Calculated properties

ZnIn2SnAs4 in I-42m, #121; r2SCAN+rVV10; magnetic moment per formula unit 0.00 μB